First-principles data

According to EAM (force field), FeNi2 (I41/amd) has a unit cell volume of 249.6 Å³ and a number of atoms in the cell of 24.